Computed values

Task: estimate the r²SCAN result for Zr2As2TeSe (Imm2).
Answer: ε1 at 633 nm 7.5 and ε2 at 633 nm 14

Task: estimate the r²SCAN result for Nb14PdPt (Cmmm).
Answer: ε1 at 633 nm -12 and ε2 at 633 nm 26

Q: What does r²SCAN give for ordered Zr0.5Ti2.5N2 (C2/m)?
A: The ε1 at 633 nm is -2.7 and the ε2 at 633 nm is 19.

Q: What does r²SCAN give for Sr3Ag4Al2 (C2/m)?
A: The ε1 at 633 nm is -8.5 and the ε2 at 633 nm is 14.

Task: estimate the r²SCAN result for MoPdPt (Pmmm).
Answer: ε1 at 633 nm 7.1 and ε2 at 633 nm 34

Q: What does r²SCAN give for Sr2Ir4Ga3Ge (P-4m2)?
A: The ε1 at 633 nm is -2.8 and the ε2 at 633 nm is 24.

Task: estimate the r²SCAN result for LaZn2Ga4 (Cmmm).
Answer: ε1 at 633 nm -17 and ε2 at 633 nm 22

Q: What does r²SCAN give for La2Rh (Cmcm)?
A: The ε1 at 633 nm is -4.7 and the ε2 at 633 nm is 15.